{"formula": "MgZnIn2F6", "sg": "Fm-3m", "xc": "PBEsol", "volume of the unit cell [Å³]": 546.3, "number of formula units Z": 4}
{"formula": "V7CrB8P4", "sg": "P-6m2", "xc": "r²SCAN+rVV10", "volume of the unit cell (Z = 1) [Å³]": 193.6, "volume per atom [Å³]": 9.680}
{"formula": "InGa5Al3Sb3As6", "sg": "P31m", "xc": "PBEsol", "volume of the unit cell (18 atoms) [Å³]": 453.9}
{"formula": "LaSc2Ni9", "sg": "R-3m", "xc": "r²SCAN", "volume of the unit cell (hexagonal axes) [Å³]": 490.0, "number of formula units Z": 3, "volume per atom [Å³]": 13.61}